Simulation summary

NiRhSe6 (P-1) / r2SCAN / EFG V<sub>zz</sub> (Ni) -12.1 ×10²¹ V/m² / EFG asymmetry parameter η at the Ni site 0.12 / magnitude of the Ni quadrupole coupling constant 47.5 MHz / highest ν<sub>NQR</sub>(Ni) 23.8 MHz / EFG V<sub>zz</sub> (Rh) 2.78 ×10²¹ V/m² / EFG asymmetry parameter η at the Rh site 0.84
Pt<sub>3</sub>In contact to AlN(0001) / r2SCAN / interface energy 1.87 J/m²
Ti<sub>8</sub>S<sub>3</sub> (#12) / r2SCAN / net magnetization 0.005 T / DOS spin polarization at E<sub>F</sub> 3 %
TaWMo<sub>2</sub>Si<sub>8</sub> (#47) / PBEsol / bulk modulus 215 GPa
YH3 (P-3c1) / r2SCAN / EFG V<sub>zz</sub> (Y) 3.73 ×10²¹ V/m² / EFG asymmetry parameter η at the Y site 0.16
AgMn5Br12 (C2/m) / r²SCAN+U+rVV10 / hole DOS effective mass 6.1 m_0 / effective density of states at the valence band edge at 300 K 3.7e+20 per cm³ / VB1–VB2 splitting in the spin channel of the VBM 0.02 eV
PdAg (#141) / r2SCAN / resistivity–mean free path product along the worst axis 17.6 ×10⁻¹⁶ Ω m²
Co<sub>5</sub>IrNi<sub>3</sub> (#157) / AM05 / mean atomic volume 10.8 Å³/atom